Simulation summary

rhombohedral ordered Hg0.75Zn0.25Se0.25Te0.75 (R3m) by DFT (r2SCAN) => formation enthalpy -0.28 eV/atom
orthorhombic BaPt3O6 (Cmmm) by DFT-PBEsol (remark: without LO-TO splitting) => highest Γ-point phonon frequency 669 cm^-1
β-rhenium(IV) chloride, (011) surface, Cl termination above Cl, Cl and Cl, from the bulk band edges by hybrid DFT (HSE06) => surface electron affinity (EA) 5.07 eV
monoclinic CaGaTiN3 (Cc) by TASK => calculated TASK band gap indirectness (E_dir − Eg) 0.13 eV
orthorhombic ordered Ga2Se2Te0.5S0.5 (Imm2), 1 + 1 superlattice by SevenNet-0 (machine-learned potential) => K0 21 GPa
tetragonal MnFePd14 (P4/mmm) by DFT (r2SCAN) => local magnetic moment on Mn 4.16 Bohr magnetons, local magnetic moment on Fe 3.60 Bohr magnetons
Rb2LuCuCl6 (Fm-3m) by r2SCAN+rVV10 => calculated Eg^dir 3.24 eV
rhombohedral FeCo3Ge (R3m), (01-18) surface by DFT (r2SCAN) => surface energy σ 2.01 J/m2